Computed values

Conduction electrons in orthorhombic ZnAlON (space group Pmc2_1) was studied in HSE06+SOC, where its highest power factor over relaxation time (300 K) equals 2.2 ×10¹⁰ W/(m K² s), its highest power factor over relaxation time (600 K) equals 6.1 ×10¹⁰ W/(m K² s) and its highest power factor over relaxation time (900 K) equals 11 ×10¹⁰ W/(m K² s).
Conduction electrons in h-magnesium monoxide was studied in r2SCAN+SOC, where its highest power factor over relaxation time (300 K) equals 2.5 ×10¹⁰ W/(m K² s), its highest power factor over relaxation time (600 K) equals 7.1 ×10¹⁰ W/(m K² s) and its highest power factor over relaxation time (900 K) equals 13 ×10¹⁰ W/(m K² s).